DFT results

r²SCAN run on KCaPt₄Si₂ (potassium calcium platinum silicide) (space group P4/mmm, no. 123) finished: unit cell volume (Z = 1) = 179.2 Å³